Calculated properties

Formula; Space group; Method; Result
V5Fe6Ga; Immm; r²SCAN+SOC; "magnetic anisotropy constant 0.21 MJ/m³; magnetic anisotropy energy 0.018 meV per magnetic atom; magnetic anisotropy field 1.1 T; magnetic hardness parameter 1.08; bound on the energy product 46 kJ/m³; spin magnetisation 0.48 T"
Co5Ni; Amm2; r²SCAN+SOC; "magnetic anisotropy constant 0.73 MJ/m³; magnetic anisotropy energy 0.049 meV per magnetic atom; magnetic hardness parameter 0.55; bound on the energy product 607 kJ/m³; spin magnetisation 1.75 T"